* Tl4HgI6 (P4/mnc, no. 128): r²SCAN+rVV10 unit cell volume (Z = 2) 807.4 Å³